First-principles data

compound & space group & case & method & longest distance from Ni to its first shell of neighbours [Å] & change in volume [%] \\
\hline
Ag8 In5 Ni1 & Amm2 & at 10 GPa & r2SCAN & 3.007 & -8.573 \\